DFT results

Crystal, Space group, Case, Method, Remark, Result
orthorhombic ordered AgTe0.5SeS0.5, "Cmc21, no. 36", -, r2SCAN + spin-orbit coupling, -, magnitude of the valence-band spin splitting 39 meV; spin splitting of the conduction band 55 meV
trigonal Ga2Co3Zr, "P-3m1, no. 164", -, DFT (r2SCAN), "metallic, and in good metals electrons carry most of the heat", ratio of bulk to shear moduli (K/G) 1.93; longitudinal elastic wave velocity (v_l) 5.56 km s⁻¹; transverse acoustic velocity 3.08 km s⁻¹; average elastic wave velocity v_m 3.43 km s⁻¹; Debye temperature 431 K; minimum lattice thermal conductivity 1.2 W/mK
orthorhombic CuIr5Sc6, "Cmmm, no. 65", -, DFT (r2SCAN), -, absorption cross section per unit volume of a small sphere in water from 400 to 700 nm 23 μm²/μm³; absorption cross section per unit volume of a small sphere in water from 700 to 1350 nm 4.5 μm²/μm³
La8InAl2, Immm, -, DFT (r2SCAN), -, magnitude of e²qQ/h at the Al site 4.48 MHz; highest zero-field quadrupole resonance frequency of the Al nuclei 1.30 MHz
monoclinic Ag5Mg, "C2/m, no. 12", -, DFT (r2SCAN), -, Im ε_inter at ħω = 3 eV 3.1; Im ε_inter at ħω = 5 eV 3.6
InAsS3, Cmc21, "As vacancy, in the growth that favours it most", r2SCAN+rVV10 with HSE06 band edges, further charges may be stable, E_form at the VBM (q = +1) 0.65 eV; E_form at the VBM (q = -1) 1.70 eV; E_form at the VBM (q = -3) 2.66 eV
tetragonal Al2BeTe4, "I-4, no. 82", -, hybrid DFT (HSE06), -, calculated minimum vertical gap between the valence and conduction bands 2.49 eV; calculated band gap with SOC 2.17 eV; ρ_calc 4.70 g/cm³; energy above the lowest-energy combination of other phases 11 meV/atom
orthorhombic ZnBaOTe, "Cmcm, no. 63", -, DFT (r2SCAN), -, E_form -1.8 eV atom⁻¹